{"formula": "Au2Ag3", "sg": "I4/mmm", "xc": "DFT (PBEsol)", "unit cell volume [Å³]": 167.2, "number of atoms in the cell": 10, "volume per atom [Å³]": 16.72}
{"formula": "KCNS", "sg": "Pbcm", "xc": "MACE-MPA-0 (machine-learned potential)", "unit-cell volume (16 atoms) [Å³]": 355.4, "volume per atom [Å³]": 22.21}
{"formula": "tetragonal MoIr₅Si₄", "sg": "P4/mmm", "xc": "DFT (PBEsol)", "unit cell volume [Å³]": 133.1, "number of formula units Z": 1}
{"formula": "rock-salt InSe", "sg": "Fm-3m", "xc": "optB88-vdW", "volume of the unit cell [Å³]": 207.6, "number of atoms in the cell": 8}
{"formula": "NaCaIrH6", "sg": "P4/nmm", "xc": "optB88-vdW", "volume of the unit cell [Å³]": 190.0, "number of atoms in the cell": 18}
{"formula": "K2CuGa3Se6", "sg": "C2/c", "xc": "DFT (r2SCAN)", "conventional cell volume (96 atoms) [Å³]": 2532}
{"formula": "simple cubic Bi", "sg": "Pm-3m", "xc": "DFT (r2SCAN)", "volume of the conventional unit cell (1 atom) [Å³]": 34.31}
{"formula": "In3PSb2", "sg": "P3m1", "xc": "PET-OMAD-S (machine-learned potential)", "unit cell volume (6 atoms) [Å³]": 188.2}
{"formula": "trigonal BaTiP₂O₈", "sg": "P-3m1", "xc": "r²SCAN+D3(BJ)-ATM", "unit-cell volume (12 atoms) [Å³]": 167.6}
{"formula": "monoclinic YInGaAlAs₄", "sg": "Pm", "xc": "DFT (PBEsol)", "cell volume [Å³]": 211.6, "number of formula units Z": 1, "volume per atom [Å³]": 26.45}
{"formula": "monoclinic Ag₄AlGaB₂S₈", "sg": "C2", "xc": "MACE-MPA-0 (machine-learned potential)", "volume of the conventional unit cell [Å³]": 612.2, "number of formula units Z": 2}
{"formula": "tetragonal Zr₂CP", "sg": "P4/mmm", "xc": "DFT (PBEsol)", "unit-cell volume (Z = 1) [Å³]": 61.82, "volume per atom [Å³]": 15.45}
{"formula": "Nb4AuSiC2", "sg": "P-6m2", "xc": "DFT (r2SCAN)", "cell volume V [Å³]": 116.0, "number of atoms in the cell": 8}
{"formula": "GeP2O6F2", "sg": "P-3", "xc": "rev-vdW-DF2", "volume of the unit cell (Z = 1) [Å³]": 133.9, "volume per atom [Å³]": 12.17}
{"formula": "tetragonal CoNiCu", "sg": "I4mm", "xc": "EAM (force field)", "cell volume V [Å³]": 67.61, "number of atoms in the cell": 6}
{"formula": "Eu2AmTaO6", "sg": "P21/c", "xc": "DFT (r2SCAN)", "volume of the conventional unit cell (Z = 2) [Å³]": 289.2, "volume per atom [Å³]": 14.46}
{"formula": "hexagonal Ta₆FeGa₂", "sg": "P-62m", "xc": "DFT (PBEsol)", "conventional cell volume [Å³]": 146.6, "number of atoms in the cell": 9, "volume per atom [Å³]": 16.29}
{"formula": "defect chalcopyrite MgGa₂Se₄", "xc": "SevenNet-0 (machine-learned potential)", "unit-cell volume (Z = 2) [Å³]": 366.9, "volume per atom [Å³]": 26.21}
{"formula": "rhombohedral RhAl", "sg": "R-3m", "xc": "DFT (PBE)", "cell volume (hexagonal axes, 6 atoms) [Å³]": 81.06}
{"formula": "tetragonal LaW₂Ge₂C", "sg": "P4/mmm", "xc": "rev-vdW-DF2", "volume of the unit cell (6 atoms) [Å³]": 103.0, "volume per atom [Å³]": 17.17}
{"formula": "orthorhombic AgAuSn₈", "sg": "C222", "xc": "DFT (r2SCAN)", "conventional cell volume [Å³]": 512.6, "number of atoms in the cell": 20}
{"formula": "monoclinic Sr₂YInTe₄", "sg": "P2/m", "xc": "hybrid DFT (HSE06)", "unit-cell volume (8 atoms) [Å³]": 282.7}
{"formula": "orthorhombic Ti₅Si", "sg": "Cmmm", "xc": "DFT (PBEsol)", "remark": "doubtful: it relaxed to a cell whose proportions differ from the given one's by over 8%", "volume of the conventional unit cell (12 atoms) [Å³]": 187.0}
{"formula": "MnAl₂O₄ spinel", "xc": "DFT (r2SCAN)", "unit cell volume [Å³]": 550.5, "number of formula units Z": 8}